formula, space group, case, functional, remark, "E_ads(dissociated NH3, adjacent fragments, MLIP//MLIP) [eV]"
Ba4ZnO, Cmcm, (110) surface, "PET-MAD, on structures that it relaxed and DFT didn't", "on (110), N next to Ba, H to Ba and Zn", -1.52